First-principles data

[DFT (r2SCAN)] N2SiTi3 (No. 194), He_i: binding energy of one added He atom = -3.84 eV, volume that one added He atom takes up = 6.7 Å³, change of the cell's net moment with one He atom added = 0.00 μB